r2SCAN run on NbPd3Pt4 (I4/mmm) finished: maximum ρλ over the transport axes = 20.8 ×10⁻¹⁶ Ω m²
r²SCAN+rVV10 run on NdS(100) [Fm-3m]/Ba3TiS5(001) [I4/mcm] interface (remark: this method failed a lab check: work of separation) finished: interface separation energy = 0.64 J/m^2
r2SCAN run on La4Ir7Ge6 (Im-3m) finished: V/N = 18.8 A^3/atom
r2SCAN run on Ca5Pd2Ge (I4/mcm) finished: DOS at the Fermi level = 0.51 per eV per atom
r2SCAN run on Rb2TiHF7 (P2_1/m) finished: H–F nearest-neighbor distance = 0.96 Å, Ti–F nearest-neighbor distance = 1.86 Å, Rb–F nearest-neighbor distance = 2.85 Å
PBEsol+DMFT run on TiAuZnGa (Pmmm), Ag_Zn, 1 in 8 finished: largest lasting magnetic moment of any d shell in the paramagnetic regime = 0.288 μB, max. instantaneous d moment = 1.706 μB
HSE06+SOC run on CdSe0.9375S0.0625/Cd0.6875Hg0.3125Se interface grown on GaSb(001) finished: CBO (Cd0.6875Hg0.3125Se − CdSe0.9375S0.0625) = -0.386 eV, VBO (CdSe0.9375S0.0625 − Cd0.6875Hg0.3125Se) = -0.221 eV, theoretical band gap E_g of CdSe0.9375S0.0625 = 1.412 eV, theoretical band gap E_g of Cd0.6875Hg0.3125Se = 0.804 eV
r2SCAN run on Zn2MnPd2O8 (C2/m) finished: stiffness coefficient c46 = -19.1 GPa
HSE06 run on m-zirconium(IV) oxide, (V_O–V_Zr) defect complex (remark: the host may rearrange around v_O–v_Zr(+1); the host may rearrange around v_Zr(-1); v_Zr can rearrange into a lower defect) finished: binding energy (> 0 is attractive) for (V_O–V_Zr)[+] from V_O[2+] + V_Zr[-] = 1.84 eV
PBEsol run on LiLaNiSi (F-43m) finished: directionally averaged hole effective mass (harmonic mean) = 0.914 m_e
r2SCAN run on Sn3W(PO4)6 (R3), at 300 K finished: cubic anharmonic force as a percentage of the harmonic force at classical thermal displacements = 13
r2SCAN run on Th5GeAs4 (Immm) finished: B_0 = 103 GPa
r²SCAN+rVV10 run on Pnma Sr3SiO(100) on F-43m TiPtGe(110) finished: interface separation energy = 1.60 J/m^2, shortest interatomic distance across the interface = 2.52 Å
r²SCAN, for the best-conducting or the mean polarisation run on LaMg7Al5 (Imm2) finished: lowest plasmon energy (best-conducting or mean polarization) = 12.66 eV
PBEsol run on Li2PbGeS4 (I-42m), temperature: 300 finished: maximum directional κ_lat at T = 300 K from the phonon BTE with PBEsol force constants = 1.01 W/mK, directionally averaged isotopically pure lattice thermal conductivity κ_lat at 300 K from the Boltzmann transport equation with the PBEsol functional = 0.96 W/mK, 4ph share of the total scattering rate of heat-carrying phonons in a PBEsol phonon BTE calculation at 300 K = 25.2 %, phonon mean free path at 50% cumulative lattice thermal conductivity at 300 K (BTE, PBEsol) = 2.1 nm, a-axis lattice thermal conductivity at 300 K (BTE, PBEsol) = 1.01 W/mK, PBEsol phonon thermal conductivity in the b direction at 300 K from Boltzmann transport theory = 1.01 W/mK
r2SCAN run on SnGe3O8 (Pmmm), P substituting for O (site 3 of 4), 1 in 32 finished: lattice constant a = 3.019 Å, length of lattice vector b = 6.464 Å, unit-cell edge length c = 6.423 Å, average bond length at the dopant site (3 nearest neighbors) = 2.093 Å, relative variation of the volume per atom = 4.099 %
r²SCAN+SOC run on AcFePtO6 (P312) finished: magnetocrystalline anisotropy constant = 1.94 MJ/m³, magneto-crystalline anisotropy energy E_MCA = 1.5 meV per magnetic atom
r2SCAN run on MoRu3 (Pmm2) finished: maximum ρλ over the transport axes = 7.84 ×10⁻¹⁶ Ω m²
r2SCAN run on LaSeF (P63/mmc), at 300 K finished: frequency at which the normalised accumulated lattice thermal conductivity reaches 50% = 78 1/cm, frequency at which the normalised accumulated lattice thermal conductivity reaches 90% = 128 1/cm
r2SCAN run on CrNi2B4 (Immm) finished: avg. Bader charge (Cr) = 1.15 e, avg. Bader charge (Ni) = 0.26 e, avg. Bader charge (B) = -0.42 e
r2SCAN run on Sc2Zr (C2/m) finished: B_0 = 68 GPa
r²SCAN+U run on MgFe2PdO6 (Pna21), (012) surface (remark: may be polar) finished: surface energy γ = 1.23 J/m^2
r²SCAN+rVV10 run on Cs4PoO4 (P-1) finished: m*_DOS (electrons) = 4.1 m_e, effective conduction band density of states (300 K) = 2.1e+20 per cm³, ΔE to next CB = 0.23 eV, effective hole mass = 20 m_e, hole DOS effective mass = 14 m_e, valence band effective density of states N_v at 300 K = 1.3e+21 per cm³
r2SCAN run on Ta2VMn (P4/mmm) finished: magnitude of the V quadrupole coupling constant = 1.82 MHz, frequency of the uppermost V NQR line = 0.390 MHz, electric field gradient V_zz at Mn = -1.69 ×10²¹ V/m², η_Q(Mn) = 0.00, magnitude of the Mn quadrupole coupling constant = 13.5 MHz, frequency of the uppermost Mn NQR line = 4.05 MHz
r2SCAN run on amorphous Si-N-H (34 at.% N and 16 at.% H, balance Si, 2.310 g/cc) (remark: a learned potential made the glass) finished: static dielectric constant = 8.645
PET-OMAD-S (machine-learned potential) run on Ti4Al2CN (P-31m), at 5 GPa finished: V/N = 12.8 A^3/atom
BLYP run on LaNiRuSi2 (I-4m2), on the lattice of LaNiRuGe2 finished: electronic DOS in a window of about ±0.2 eV centered on the Fermi energy = 0.661 states/eV per atom
r²SCAN+U run on LaCeO2Cl2 (P4mm) finished: valence band effective density of states N_v at 300 K = 9.1e+20 per cm³, valence-band separation E_v1 − E_v2 within the VBM spin channel = 2.70 eV, ΔE to VB top of opposite spin = 2.70 eV
r²SCAN+rVV10 run on MnPtS4 (C2/m) finished: absolute local spin moment on Mn including SOC = 3.03 μB
r2SCAN run on Y6ScIn2 (C2/m) finished: B_0 = 50 GPa
r2SCAN run on YScPTe (R3m) finished: volume-normalized absorption cross section of a small nanosphere in water (400–700 nm) = 11 μm²/μm³, volume-normalized absorption cross section of a small nanosphere in water (700–1350 nm) = 4.8 μm²/μm³
r²SCAN+U run on NiFeSnO4 (Imma) finished: ΔH_f = -1.61 eV atom⁻¹